## Sc2Al3Ge2 (#12)
DFT (r2SCAN) results
cell volume (14 atoms): 246.5 Å³

## KTlZn2F6 (#225)
TM results
unit cell volume (40 atoms): 547.7 Å³

## TiNbRu2Al4 (P-4m2)
PET-OMAD-S (machine-learned potential) results
remark: doubtful: it relaxed to a cell whose proportions differ from the given one's by over 8%
volume of the unit cell: 117.1 Å³
number of formula units Z: 1

## CaAg4P2 (#65)
vdW-DF-C09 results
conventional cell volume (Z = 2): 252.5 Å³